Computed values

Compound & Symmetry & Theory & Maximum Pockels coefficient r_max [pm/V] & Maximum electro-optic figure of merit n³r [pm/V] & Maximum electro-optic figure of merit n³r/ε (ε along the field) [pm/V] \\
\hline
MgCdSeS & R3m, no. 160 & r2SCAN and r2SCAN+rVV10 & 1.97 & 21.9 & 2.80 \\
Al2Se3 & Cc & r2SCAN and r2SCAN+rVV10 & 3.44 & 45.0 & 5.19 \\
GaNbO4 & C2/m & r²SCAN & 0.00 & 0.00 & 0.00 \\
CsTbSiS4 & P2_12_12_1, no. 19 & r2SCAN and r2SCAN+rVV10 & 0.69 & 6.01 & 0.64 \\